DFT results

Ti₄CN₃ (space group Pm3̄m, No. 221), at T = 300 K by r2SCAN meta-GGA => third-order anharmonic force in classically sampled thermal configurations as a percent of the harmonic force 10, four-phonon scattering as a percentage of all scattering of heat-carrying phonons 4, percent of lattice heat conduction due to interband phonon tunneling 1
PdSb₂O₆ (space group P4₂/mnm, No. 136), at T = 600 K by r2SCAN meta-GGA => third-order anharmonic force in classically sampled thermal configurations as a percent of the harmonic force 20, four-phonon scattering as a percentage of all scattering of heat-carrying phonons 11, percent of lattice heat conduction due to interband phonon tunneling 3
Sc₂Ca₂Si₂O (space group I4/mmm, No. 139), at T = 600 K by r2SCAN meta-GGA => third-order anharmonic force in classically sampled thermal configurations as a percent of the harmonic force 20, four-phonon scattering as a percentage of all scattering of heat-carrying phonons 12, percent of lattice heat conduction due to interband phonon tunneling 6
InYSe₃ (space group P3m1, No. 156), at T = 300 K by r²SCAN+rVV10 => third-order anharmonic force in classically sampled thermal configurations as a percent of the harmonic force 20, four-phonon scattering as a percentage of all scattering of heat-carrying phonons 10, percent of lattice heat conduction due to interband phonon tunneling 1
BiSiF7 (space group P21), at 300 K by r2SCAN meta-GGA => third-order anharmonic force in classically sampled thermal configurations as a percent of the harmonic force 15, four-phonon scattering as a percentage of all scattering of heat-carrying phonons 25, percent of lattice heat conduction due to interband phonon tunneling 28
MoHoB₄ (space group Pbam, No. 55), at T = 300 K by r2SCAN meta-GGA => third-order anharmonic force in classically sampled thermal configurations as a percent of the harmonic force 12, four-phonon scattering as a percentage of all scattering of heat-carrying phonons 2, percent of lattice heat conduction due to interband phonon tunneling 1
MgGeF6 (space group R-3), at 600 K by r2SCAN meta-GGA => third-order anharmonic force in classically sampled thermal configurations as a percent of the harmonic force 22, four-phonon scattering as a percentage of all scattering of heat-carrying phonons 21, percent of lattice heat conduction due to interband phonon tunneling 15
Sc₂Cs₃Cl₉ (space group R3̄c, No. 167), at T = 300 K by r²SCAN+rVV10 => third-order anharmonic force in classically sampled thermal configurations as a percent of the harmonic force 23, four-phonon scattering as a percentage of all scattering of heat-carrying phonons 15, percent of lattice heat conduction due to interband phonon tunneling 22
half-Heusler SnAuHo, at T = 600 K by r2SCAN meta-GGA => third-order anharmonic force in classically sampled thermal configurations as a percent of the harmonic force 23, four-phonon scattering as a percentage of all scattering of heat-carrying phonons 12, percent of lattice heat conduction due to interband phonon tunneling 2
Ba3ZnRu2O9 (space group P63/mmc), at 600 K by r2SCAN meta-GGA => third-order anharmonic force in classically sampled thermal configurations as a percent of the harmonic force 24, four-phonon scattering as a percentage of all scattering of heat-carrying phonons 15, percent of lattice heat conduction due to interband phonon tunneling 30
Hg₂MgS₃ (space group Imm2, No. 44), at T = 300 K by r²SCAN+rVV10 => third-order anharmonic force in classically sampled thermal configurations as a percent of the harmonic force 26, four-phonon scattering as a percentage of all scattering of heat-carrying phonons 34, percent of lattice heat conduction due to interband phonon tunneling 15
SrSnV2O8 (space group C2/c), at 600 K by r2SCAN meta-GGA => third-order anharmonic force in classically sampled thermal configurations as a percent of the harmonic force 21, four-phonon scattering as a percentage of all scattering of heat-carrying phonons 24, percent of lattice heat conduction due to interband phonon tunneling 45
ZnTiB₂O₆ (space group P2₁/c, No. 14), at T = 300 K by r2SCAN meta-GGA => third-order anharmonic force in classically sampled thermal configurations as a percent of the harmonic force 13, four-phonon scattering as a percentage of all scattering of heat-carrying phonons 13, percent of lattice heat conduction due to interband phonon tunneling 16
La₂GeS₅ (space group P2₁/c, No. 14), at T = 300 K by r2SCAN meta-GGA => third-order anharmonic force in classically sampled thermal configurations as a percent of the harmonic force 18, four-phonon scattering as a percentage of all scattering of heat-carrying phonons 6, percent of lattice heat conduction due to interband phonon tunneling 12
AuCuF₆ (space group P2₁/c, No. 14), at T = 300 K by r2SCAN meta-GGA => third-order anharmonic force in classically sampled thermal configurations as a percent of the harmonic force 21, four-phonon scattering as a percentage of all scattering of heat-carrying phonons 9, percent of lattice heat conduction due to interband phonon tunneling 11
In₂Zn₃F₈ (space group C2/m, No. 12), at T = 300 K by r²SCAN+rVV10 => third-order anharmonic force in classically sampled thermal configurations as a percent of the harmonic force 27, four-phonon scattering as a percentage of all scattering of heat-carrying phonons 12, percent of lattice heat conduction due to interband phonon tunneling 19